Calculated properties

tetragonal MnFeRhAl [No. 115] / DFT-r2SCAN / g(EF) 0.47 per eV per atom
cubic CaPdAg4 [No. 216], ε_biax = +1% in the (111) plane, all other strains zero / DFT-r2SCAN / average nearest-neighbor distance 2.890 Å / shortest Ca–X distance (X in the first shell) 3.220 Å / largest Ca–ligand distance in the first coordination shell 3.373 Å
cubic YZn(111)/rhombohedral Bi2Te3(0001) junction / r2SCAN+rVV10 (remark: this method failed a lab check: work of separation) / work of separation per unit area 2.20 J/m^2
triclinic Cu3Ta14S24 [No. 1] / DFT-r2SCAN / calculated band gap including spin-orbit coupling 0.00 eV
CsTl2CaCl5 [Immm] / r2SCAN+rVV10 / electron effective mass along c 1.0 m₀ / effective electron mass in the a direction 1.3 m₀ / b-axis electron effective mass 3.6 m₀
orthorhombic Ca2Zr2S3O3 [No. 42] / DFT-r2SCAN / electron effective mass m* 0.52 m₀
orthorhombic YPd2Sn4 [No. 62] / DFT-r2SCAN / Vzz(Y) 3.14 ×10²¹ V/m² / electric field gradient asymmetry η at the yttrium nucleus 0.57
tetragonal CaZnBi2 [No. 139] / r2SCAN+rVV10 / free-carrier plasma energy without interband screening 4.36 eV / lowest unscreened intraband plasma energy over electric-field directions 1.12 eV / lowest plasmon excitation energy 13.56 eV / αs (opaque sample) 45 % / VLT (10 nm film) 23 % / energy width ΔE of the hyperbolic window 1.05 eV
tetragonal CrAlF6 [No. 123], FM configuration / DFT-PBEsol / atomic volume 12.7 A^3/atom
monoclinic ordered Rb3AuI0.5Cl1.5 [No. 12] / r2SCAN+rVV10 / average volume of rubidium atoms by Bader partitioning 29.3 Å3 / average volume of gold atoms by Bader partitioning 52.4 Å3 / average volume of iodine atoms by Bader partitioning 59.0 Å3 / average volume of chlorine atoms by Bader partitioning 40.8 Å3
NiMn2I6 [C2/m] / r2SCAN+U+rVV10 / in-plane effective mass of holes 1.1 m₀ / valence band DOS mass 2.6 m₀ / valence-band effective DOS at 300 K 1e+20 cm^-3 / spacing between the uppermost valence band and the next one of like spin 0.00 eV / energy separation between the spin-up and spin-down valence-band maxima 0.37 eV
monoclinic In2Se5 [No. 9] / r2SCAN+rVV10 shifted to the HSE06 gap / refractive index at 589 nm for light polarized along b 3.22 / na(589 nm) 3.23 / index of refraction at 589 nm for light polarized perpendicular to the ab-plane 3.35